Q: What does r2SCAN+rVV10 give for 9R-ZnS in R3m?
A: The conventional cell volume (hexagonal axes, Z = 9) is 348.4 Å³ and the volume per atom is 19.35 Å³.

Task: estimate the rigid-ion Morse (force field) result for GeSiO₄ in P2/m, #10.
Answer: conventional cell volume 53.21 Å³ and number of formula units Z 1

Q: What does GGA-PBEsol give for MnFeTiO₅ in Cm, #8?
A: The conventional cell volume is 354.7 Å³ and the number of atoms in the cell is 32.

Task: estimate the r²SCAN result for LiNbAs in Pnma, #62.
Answer: conventional cell volume 182.0 Å³ and number of formula units Z 4